First-principles data

1. alpha-Al2O3 (#167), complex formed by a F atom occupying an O lattice site and an O interstitial: hybrid DFT (HSE06) (remark: the host may rearrange around F_O–O_i(+1); F_O–O_i(-1) has rearranged away from the named sites) transition level (-1/+1) above E_v 2.66 eV, transition level (-1/+1) below E_c 5.45 eV